{"formula": "tetragonal TaCo₄Ge₅", "sg": "P4/mmm", "xc": "r2SCAN+rVV10", "remark": "another spin order may be lower", "magnetic moment [μB/formula unit]": 3.54}
{"formula": "ZnTaO3F", "sg": "P-1", "xc": "r2SCAN+rVV10", "magnetic moment per formula unit [μB]": 0.00}
{"formula": "rhombohedral Cu₃VSe₃S", "sg": "R3m", "xc": "r2SCAN meta-GGA", "total magnetic moment [μB per formula unit]": 0.00}
{"formula": "rhombohedral Li₁₂Ge₂S₅", "sg": "R3̄m", "xc": "r2SCANh", "total magnetic moment [μB per formula unit]": 0.00}
{"formula": "NaAg3VTe4", "sg": "P-43m", "xc": "sX-LDA", "remark": "another spin order may be lower", "net magnetic moment [μB per formula unit]": 1.00}
{"formula": "orthorhombic CaRuRh₂Si₂", "sg": "Imma", "xc": "r2SCAN meta-GGA", "net magnetic moment [μB per formula unit]": 0.00}
{"formula": "orthorhombic RhSBr", "sg": "Pmmn", "xc": "optB86b-vdW", "total magnetic moment per formula unit [Bohr magnetons]": 0.00}
{"formula": "hexagonal Sc₆AlAs₂", "sg": "P6̄2m", "xc": "r2SCAN meta-GGA", "magnetic moment [μB/formula unit]": 5.90}
{"formula": "trigonal AcMnTeO₆", "sg": "P3̄1c", "xc": "BEEF-vdW", "remark": "another spin order may be lower", "magnetic moment per formula unit [μB]": 4.00}
{"formula": "rhombohedral Cd₃(BO₃)N", "sg": "R3m", "xc": "r2SCAN meta-GGA", "total spin moment [μB per formula unit]": 0.00}
{"formula": "FePt2Ni", "sg": "P4/mmm", "xc": "WC", "magnetic moment [μB/formula unit]": 4.63}
{"formula": "orthorhombic CdZn(NH₂)F₃", "sg": "Cmc2₁", "xc": "HSE06 hybrid DFT", "total spin moment [μB/formula unit]": 0.00}
{"formula": "CuGaSnSe4", "sg": "I-4", "xc": "r2SCAN+rVV10", "magnetic moment [μB per formula unit]": 0.00}
{"formula": "La2MgRu3", "sg": "P63/mmc", "xc": "r2SCAN meta-GGA", "remark": "the magnetic order is undecided", "net moment [μB/formula unit]": 0.00}
{"formula": "rhombohedral Li₈RhS₆", "sg": "R3̄", "xc": "r2SCAN meta-GGA", "total spin moment per formula unit [μB]": 0.99}
{"formula": "trigonal FrBa₂BiAt₂", "sg": "P3̄m1", "xc": "r2SCAN+rVV10", "total magnetic moment per formula unit [μB]": 0.00}